Calculated properties

When Ga2ZnAgSc4 (R-3m) is calculated with DFT-r2SCAN (remark: metallic, and in good metals electrons carry most of the heat), the bulk over shear modulus is 1.79, the longitudinal sound speed is 5.28 km/s, the transverse sound speed is 2.99 km/s, the mean sound speed is 3.33 km/s, the Debye temperature is 371 K and the minimum lattice thermal conductivity is 0.88 W/(m K).
When Bi2VSc6 (P-62m) is calculated with DFT-r2SCAN (remark: metallic, and in good metals electrons carry most of the heat), the bulk over shear modulus is 1.54, the longitudinal sound speed is 4.65 km/s, the transverse sound speed is 2.74 km/s, the mean sound speed is 3.04 km/s, the Debye temperature is 314 K and the minimum lattice thermal conductivity is 0.68 W/(m K).